First-principles data

Li8Sb2S (space group Immm, no. 71) / r2SCAN / average electron effective mass: 0.44 m₀
ordered K0.25Na0.75NbO3 (space group Im-3m, no. 229) / r2SCAN (remark: doubtful) / average electron effective mass: 0.42 m₀
AlPS4 (space group P2_1/c, no. 14) / r2SCAN+rVV10 / ρ: 2.12 g/cm³ / energy above the lowest-energy combination of other phases: 28 meV atom⁻¹ / cohesive energy Ec: 3.92 eV/atom
InPtSr2O6 (space group P2_1/c, no. 14) / r2SCAN / Drude plasma energy ħΩ_p: 0.96 eV / vF,rms: 0.92 ×10⁵ m/s / ρλ: 55.7 ×10⁻¹⁶ Ω m² / ωp,min: 0.88 eV / largest principal value of ωp: 1.06 eV / ρ × λ (best axis): 46.0 ×10⁻¹⁶ Ω m²
InLiSi2O6 pyroxene, (110) face / r2SCAN / surface energy σ: 1.0 J/m²
Rh3BaB2 (space group P6/mmm, no. 191), under biaxial strain of +2% in the (0001) plane, other dimensions fixed / HSE06 / lowest q = 0 optical phonon frequency ν_opt (minus sign if imaginary): 80.09 cm^-1
Bi2RhSr (space group Immm, no. 71) / r2SCAN+rVV10 / first-neighbor distance r(Rh–Bi): 2.71 Å / first-neighbor distance r(Sr–Bi): 3.30 Å / first-neighbor distance r(Sr–Rh): 3.55 Å
Ir2RhGa4 (space group I4/mmm), Ru substituting for Rh, 1 in 4 / BEEF-vdW (remark: doubtful: it includes the strain energy of another functional's geometry) / substitution energy E_sub: 0.5 eV
UMgK2S4 (space group P2/m, no. 10) / r2SCAN+rVV10 / site-resolved magnetic moment (U): 1.90 Bohr magnetons
Ge2Si5C (space group Pmm2, no. 25) / PET-OMat-S (machine-learned potential) (remark: without LO-TO splitting) / maximum zone-center phonon frequency (no LO-TO splitting): 697 cm^-1
MnCoRb2Cl6 (space group R-3m, no. 166) / r2SCAN+U / electron DOS mass mde: 9.4 m₀ / effective density of states at the conduction band edge at room temperature: 7.2e+20 per cm³ / energy difference from the first conduction band to the next with the same spin: 0.06 eV / absolute energy difference between the majority- and minority-spin conduction band edges: 1.48 eV / effective mass of a hole (m*h): 6.2 m₀ / hole density-of-states effective mass: 9.6 m₀
V3S4 (space group C2/m), (100) surface, ending in half a plane of V over S / r2SCAN / surface energy σ: 1.1 J/m²
ordered Ba0.5Sr0.5Sn2 (space group P2/m, no. 10) / r2SCAN / volume-normalized absorption cross section of a small nanosphere in water (400–700 nm): 9.6 μm²/μm³ / volume-normalized absorption cross section of a small nanosphere in water (700–1350 nm): 2.6 μm²/μm³
SnMgF4 (space group C2, no. 5) / r2SCAN+rVV10 / 5s-projected electron count per Sn site in the occupied bands: 1.7 / occupied Sn 5s band center relative to the valence band maximum: -3.47 eV / 5p-projected electron count per Sn site in the occupied bands: 0.9 / occupied Sn 5p band center relative to the valence band maximum: -3.78 eV / 2p-projected electron count per F site in the occupied bands: 5.7 / occupied F 2p band center relative to the valence band maximum: -4.02 eV
CaZrO3(010) (Pnma)/Au(100) (Fm-3m) junction / r2SCAN+rVV10 (remark: it rests on a soft mode; this method missed its lab check) / zero-frequency relative permittivity of the film in the normal direction: 47.0
MnCaCl6 (space group C2, no. 5), two-dimensional structure, 1-layer-thick film / rVV10 / cleaving energy: 0.2 J/m²